First-principles data

HSE gives Cs3Ga3Sb2AsH3 (R3) a volume of the unit cell (hexagonal axes) of 980.4 Å³, a number of atoms in the cell of 36 and a volume per atom of 27.23 Å³.

r²SCAN gives Na5Cl4Br (R-3m) a unit cell volume (hexagonal axes) of 674.9 Å³ and a number of formula units Z of 3.